First-principles data

## tetragonal intermetallic MgMoRh₂ (P4/mmm, no. 123)
PBEsol results
lowest ω_opt(Γ) (< 0 if imaginary): 136.5 cm-1
direction-averaged CLTE at 300 K: 10.44 ppm/°C
thermodynamic Grüneisen parameter γ_th at 300 K: 2.067
constant-pressure heat capacity at 300 K: 95.68 J/(mol K)
298.15 K entropy: 119.96 J/(mol K)

## tetragonal intermetallic Co₂NiGa₃ (P4/mmm, no. 123)
PBEsol+DMFT results
electronic heat capacity coefficient: 9.342 mJ/(mol K²)

## TiCo3 (P63/mmc), (0001) surface, 6.2 Å film
PBEsol+DMFT results
electronic heat capacity coefficient: 39.564 mJ/(mol K²)

## monoclinic intermetallic Co₂Pt (100) (C2/m, no. 12), 7.7 Å thin film
PBEsol+DMFT results
electronic heat capacity coefficient: 75.81 mJ/(mol K²)

## monoclinic intermetallic Ba₂PtAgZn (P2₁/m, no. 11)
r2SCAN results
energy above the convex hull: 63 meV atom⁻¹
E_coh: 3.31 eV per atom
density of states at the Fermi level: 0.63 per eV per atom
bare electronic specific heat coefficient γ: 7.45 mJ/(mol K²)
D_calc: 7.01 g/cm³
DFT+SOC formation energy: -0.470 eV per atom

## monoclinic intermetallic Ag₈In₂Sn (C2/m, no. 12)
r2SCAN results
energy above the convex hull: 33 meV atom⁻¹
E_coh: 2.83 eV per atom
density of states at the Fermi level: 0.26 per eV per atom
bare electronic specific heat coefficient γ: 6.8 mJ/(mol K²)
D_calc: 9.78 g/cm³
DFT+SOC formation energy: -0.008 eV per atom

## cubic Mn (Pm-3n, no. 223)
PBEsol+DMFT results
electronic heat capacity coefficient: 7.964 mJ/(mol K²)
measured: Mn (cubic): Sommerfeld coefficient 14 mJ/(mol K²)

## orthorhombic intermetallic Ca₂Ga₃Al₅ (Ibam, no. 72)
r2SCAN results
energy above the convex hull: 21 meV atom⁻¹
E_coh: 3.41 eV per atom
density of states at the Fermi level: 0.22 per eV per atom
bare electronic specific heat coefficient γ: 5.2 mJ/(mol K²)
D_calc: 3.48 g/cm³

## hexagonal intermetallic ZrMnSn (P6₃/mmc, no. 194)
r2SCAN results
energy above the convex hull: 43 meV atom⁻¹
E_coh: 4.44 eV per atom
density of states at the Fermi level: 0.70 per eV per atom
bare electronic specific heat coefficient γ: 4.98 mJ/(mol K²)
D_calc: 7.49 g/cm³
DFT+SOC formation energy: -0.385 eV per atom

## tetragonal intermetallic Hf₃CuZn₁₂ (P4/mmm, no. 123)
r2SCAN results
energy above the convex hull: 30 meV atom⁻¹
E_coh: 2.72 eV per atom
density of states at the Fermi level: 0.33 per eV per atom
bare electronic specific heat coefficient γ: 12.5 mJ/(mol K²)
D_calc: 9.42 g/cm³
DFT+SOC formation energy: -0.181 eV per atom

## hexagonal hafnium telluride HfTe (P-6m2, no. 187)
PBEsol results
lowest ω_opt(Γ) (< 0 if imaginary): 180.9 cm-1
direction-averaged CLTE at 300 K: 8.218 ppm/°C
thermodynamic Grüneisen parameter γ_th at 300 K: 1.532
constant-pressure heat capacity at 300 K: 48.76 J/(mol K)
298.15 K entropy: 75.44 J/(mol K)

## ilmenite-type MgGeO₃, element: O
harmonic phonons in HSE06 (as a correction to r²SCAN's) results
first phononic band gap edge ratio ω_top/ω_bottom from HSE06 (1 when there is no gap): 1
HSE06 zero-point energy: 79.9 meV atom⁻¹
S_vib (298 K, HSE06): 69.0 J/(mol K)
heat capacity at 298 K in the harmonic approximation (HSE06): 87.0 J/(mol K)
HSE06 oxygen phonon band center: 509 cm-1
⟨F⟩_O (HSE06): 269 N/m
measured: MgGeO3 (phase not stated): standard entropy 70.5 J/(mol K) (298 K)